Calculated properties

Compound; Symmetry; Theory; Result
NaAgMn2Br6; R3, No. 146; r2SCAN+U+rVV10; "unit cell volume (hexagonal axes, Z = 3) 787.5 Å³; volume per atom 26.25 Å³"
ScGaO3; R3c; DFT (PBE); "unit cell volume (hexagonal axes) 331.6 Å³; number of formula units Z 6"
HfNbSn; P4/nmm, No. 129; r2SCAN meta-GGA; unit cell volume (Z = 2) 124.9 Å³
CrAuAl2; Cmmm, No. 65; r2SCAN meta-GGA; "unit cell volume 2666 Å³; number of formula units Z 40"
FeAl2Si; P63/mmc, No. 194; r2SCAN meta-GGA; "unit cell volume 104.9 Å³; number of formula units Z 2"
BTe2O4F3; Pc, No. 7; HSE06+D3; "unit cell volume 285.2 Å³; number of formula units Z 2"
D022 NbPd3; -; DFT (PBE); "unit cell volume 124.6 Å³; number of formula units Z 2"
Li3SnC2; Imm2; DFT (PBE); "unit cell volume (24 atoms) 417.4 Å³; volume per atom 17.39 Å³"
HgZn5Se6; C222, No. 21; optPBE-vdW; unit cell volume (Z = 2) 600.9 Å³
HfTi2S3; P-62c, No. 190; DFT (PBEsol); unit cell volume (12 atoms) 182.3 Å³
Ni5Si2; Cccm, No. 66; r2SCAN meta-GGA; unit cell volume (28 atoms) 303.2 Å³
Tl2MgCr3F12; R-3m, No. 166; r2SCAN+U; "unit cell volume (hexagonal axes) 834.8 Å³; number of atoms in the cell 54"
double perovskite Ba2ScNbO6; -; HSE06 hybrid DFT; unit cell volume (40 atoms) 554.0 Å³
InGa2AlP4; Amm2, No. 38; DFT (PBEsol); "unit cell volume (16 atoms) 343.2 Å³; volume per atom 21.45 Å³"
CsCr2O6; Fd-3m, No. 227; PET-OMat-S (machine-learned potential); "unit cell volume (72 atoms) 979.5 Å³; volume per atom 13.60 Å³"
Ga5AlN3Sb3; Cm, No. 8; MACE-MPA-0 (machine-learned potential); "unit cell volume (24 atoms) 456.3 Å³; volume per atom 19.01 Å³"